Computed values

r2SCAN+rVV10 with HSE06 band edges run on ZnAlSbTe [R3m], Si on Al's site finished: E(0/1+) - E_VBM = 1.57 eV, E_CBM - E(0/1+) = 0.47 eV, E(1−/0) - E_VBM = 1.58 eV, E_CBM - E(1−/0) = 0.47 eV
r2SCAN with HSE06 band edges run on Mg4TiN4 [No. 2], Li incorporated on the Mg sublattice (Li_Mg), on the 2i (0.24, 0.98, 0.09) site (remark: further charges may be stable) finished: E(1−/0) - E_VBM = 0.75 eV, E_CBM - E(1−/0) = 2.03 eV
r2SCAN with HSE06 band edges run on CdBeS2 [Pna21], interstitial Be finished: E(1+/2+) - E_VBM = 2.33 eV, E_CBM - E(1+/2+) = 1.27 eV, E(0/1+) - E_VBM = 2.90 eV, E_CBM - E(0/1+) = 0.70 eV, E(1−/0) - E_VBM = 3.26 eV, E_CBM - E(1−/0) = 0.34 eV
r2SCAN+rVV10 with HSE06 band edges run on CsErZnSe3 [No. 63], missing Zn atom (v_Zn) (remark: 4f levels left out) finished: E(0/2+) - E_VBM = 0.20 eV, E_CBM - E(0/2+) = 2.85 eV, E(2−/1−) - E_VBM = 1.07 eV, E_CBM - E(2−/1−) = 1.98 eV